NaCl-type ThAs by r2SCAN → cell volume 217.3 Å³, number of atoms in the cell 8